Simulation summary

Compound & Symmetry & Case & Functional & Remark & Result \\
\hline
α-germanium nitride & - & Nd on the Ge site, 6c (0.08, 0.51, 0) & r2SCAN with HSE06 band edges & - & ZPL (e⁻ capture at q = 0) 2.75 eV; relaxation energy for electron capture in charge state 0 0.72 eV; ⟨ħω⟩ (e⁻ capture, initial q = 0) 57 meV; lower limit of the Huang-Rhys parameter for electron capture at q = 0 12.7; classical barrier for nonradiative electron capture in the 0 charge state 1.42 eV; luminescence band maximum for radiative capture of an electron by the defect with charge 0 2.03 eV \\
amorphous silicon boron oxynitride (Si₀.₈B₀.₂O₀.₃₉₁N₁.₀₀₆) & - & - & r2SCAN with HSE06's shift & a learned potential made the glass & calculated E_Tauc 4.487 eV; refractive index at a wavelength of 633 nm 1.883 \\
α-Rb2Te & Pnma & - & r2SCAN+rVV10 & - & B/G 2.37; P-wave velocity VP 2.37 km/s; transverse acoustic velocity 1.23 km/s; Debye sound velocity vD 1.38 km/s; TD 116 K; κ_min 0.21 W m⁻¹ K⁻¹ \\
RhCoZnSn & F4̄3m & Mn on the Co site, 25% Mn substitution & HSE06 hybrid DFT & doubtful & net spin magnetization integrated over the cell 8.809 Bohr magnetons \\
spinel MnRh₂O₄ & - & - & GW (G0W0 from r2SCAN) & - & calculated energy gap 2.24 eV \\
ZnPb₄Te₂Se₃ & Cm & - & WC & doubtful: it includes the strain energy of another functional's geometry & heat of formation -0.42 eV per atom \\
ZnIn2SnO6 & R3 & holes & HSE06 + SOC & - & Seebeck coefficient α for a doping density of 1e+18/cm³ at 900 K 904 uV/K; Seebeck coefficient α for a doping density of 1e+19/cm³ at 900 K 706 uV/K; Seebeck coefficient α for a doping density of 1e+20/cm³ at 900 K 508 uV/K; Seebeck coefficient α for a doping density of 1e+21/cm³ at 900 K 310 uV/K \\
In5AlN6 & P3m1 & - & r2SCAN+rVV10 & - & cell volume per atom 14.6 Å³/atom \\
Sr2Ga3Ge & Pmm2 & - & r2SCAN meta-GGA & - & plasma frequency 3.10 eV; vF,rms 6.01 ×10⁵ m/s; ρλ 31.5 ×10⁻¹⁶ Ω m²; minimum plasma energy ħω_p 2.94 eV; Drude plasma energy (maximum over directions) 3.32 eV; ρλ product along the best axis 27.0 ×10⁻¹⁶ Ω m² \\
Tl₂Ca₃I₈ & C2/m & - & r2SCAN+rVV10 & - & calculated minimum direct band gap with spin-orbit coupling 3.30 eV \\
Mg₃Ta₂O₈ & Cmce & calculated at 600 K & r2SCAN meta-GGA & - & heat-carrier mean free path (median) 34 nm; median heat-carrier speed 3.1 km/s; τ_median of heat-conducting phonons 9.5 ps \\
SrLaIr₂Ge₄ & Amm2 & - & PET-OMAD-S (machine-learned potential) & - & incompressibility 95 GPa \\